SrTa<sub>4</sub>O<sub>11</sub>(11-20) (P6<sub>3</sub>22) covered by Ti<sub>2</sub>AlN(0001) (P6<sub>3</sub>/mmc) by r²SCAN+rVV10 with HSE06 band edges (remark: this method failed a lab check: a barrier's change between two metals on one substrate) → Schottky barrier height for electrons 0.64 eV, Schottky barrier height for holes 4.27 eV
MgO(100) (Fm-3m) covered by NbN(100) (Fm-3m) by r²SCAN+rVV10 with HSE06 band edges (remark: this method failed a lab check: a barrier's change between two metals on one substrate) → Schottky barrier height for electrons 2.84 eV, Schottky barrier height for holes 3.86 eV
TiN(001) on Ta2O5(111) (B-type pentoxide structure) by r²SCAN+rVV10 with HSE06 band edges → Schottky barrier height for electrons 0.77 eV
Nb<sub>2</sub>AlC/BeTe(110) metal-semiconductor junction by r²SCAN with HSE06 band edges (remark: this method failed its lab check) → Schottky barrier height for electrons 1.85 eV, Schottky barrier height for holes 0.56 eV